DFT results

Ni2P2Sm (Fmmm), +1% isotropic strain within the (001) plane / PBEsol+DMFT / Sommerfeld coefficient γ 4.490 mJ/(mol K²)
AlC2LiN4 (Pbcn) / DFT-r2SCAN / isochoric heat capacity CV at T = 50 K 8.0 J/(mol K) / isochoric heat capacity CV at T = 100 K 37.6 J/(mol K) / isochoric heat capacity CV at T = 200 K 93.6 J/(mol K) / isochoric heat capacity CV at T = 298 K 124.0 J/(mol K) / isochoric heat capacity CV at T = 600 K 162.4 J/(mol K) / isochoric heat capacity CV at T = 1000 K 180.8 J/(mol K)
AlGa2LaMg (I-4m2) / DFT-r2SCAN / hull distance 0.0 meV per atom / crystal binding energy relative to isolated atoms 3.54 eV per atom / total DOS at the Fermi energy 0.47 per eV per atom / unenhanced Sommerfeld coefficient γ 5.55 mJ/(mol K²) / crystallographic density Dx 5.12 g/cm^3
CuFeSb2 (P-3m1) / DFT-r2SCAN / hull distance 90 meV per atom / crystal binding energy relative to isolated atoms 3.32 eV per atom / total DOS at the Fermi energy 0.51 per eV per atom / unenhanced Sommerfeld coefficient γ 4.80 mJ/(mol K²) / crystallographic density Dx 7.80 g/cm^3 / ΔHf (incl. SOC) 0.092 eV per atom
C40 NbSi2 (P6222) / r2SCAN, quasi-harmonic to first order, at constant pressure, with the electrons' part, if any / constant-pressure heat capacity Cp at 300 K computed with the r2SCAN functional 66.0 J/(mol K) [experiment: heat capacity = 15.443 cal/(mol K) (298 K)]
BaCaO6Ru2 (P3m1) / PBEsol+DMFT / Sommerfeld coefficient γ 43.45 mJ/(mol K²)
ScAl3 (P63/mmc) / DFT-r2SCAN / hull distance 51 meV per atom / crystal binding energy relative to isolated atoms 4.13 eV per atom / total DOS at the Fermi energy 0.42 per eV per atom / unenhanced Sommerfeld coefficient γ 3.92 mJ/(mol K²) / crystallographic density Dx 3.04 g/cm^3 [experiment: ScAl3 (Pm-3m): density = 3.032 g/cm³ (X-ray density)]
SbTi (Cmcm) / DFT-r2SCAN / hull distance 32 meV per atom / crystal binding energy relative to isolated atoms 4.15 eV per atom / total DOS at the Fermi energy 0.57 per eV per atom / unenhanced Sommerfeld coefficient γ 2.68 mJ/(mol K²) / crystallographic density Dx 6.91 g/cm^3 / ΔHf (incl. SOC) -0.534 eV per atom [experiment: SbTi (P63/mmc): formation enthalpy = -140.6 kJ/mol, or -0.7286 eV/atom (combustion calorimetry)]
RhPtCuZn (F-43m) / DFT-r2SCAN / hull distance 64 meV per atom / crystal binding energy relative to isolated atoms 4.41 eV per atom / total DOS at the Fermi energy 0.74 per eV per atom / unenhanced Sommerfeld coefficient γ 7.00 mJ/(mol K²) / crystallographic density Dx 13.27 g/cm^3 / ΔHf (incl. SOC) -0.279 eV per atom
HfMnSe5Sr2 (Cmc21) / r2SCAN+rVV10 / isochoric heat capacity CV at T = 50 K 91.8 J/(mol K) / isochoric heat capacity CV at T = 100 K 165.6 J/(mol K) / isochoric heat capacity CV at T = 200 K 206.1 J/(mol K) / isochoric heat capacity CV at T = 298 K 216.0 J/(mol K) / isochoric heat capacity CV at T = 600 K 222.3 J/(mol K) / isochoric heat capacity CV at T = 1000 K 224.1 J/(mol K)
Al8Cu3Zn2 (Cmmm) / DFT-r2SCAN / hull distance 82 meV per atom / crystal binding energy relative to isolated atoms 3.40 eV per atom / total DOS at the Fermi energy 0.27 per eV per atom / unenhanced Sommerfeld coefficient γ 8.3 mJ/(mol K²) / crystallographic density Dx 4.40 g/cm^3
Y4PdIn12 (Im-3m) / DFT-r2SCAN / hull distance 34 meV per atom / crystal binding energy relative to isolated atoms 3.44 eV per atom / total DOS at the Fermi energy 0.22 per eV per atom / unenhanced Sommerfeld coefficient γ 8.7 mJ/(mol K²) / crystallographic density Dx 7.46 g/cm^3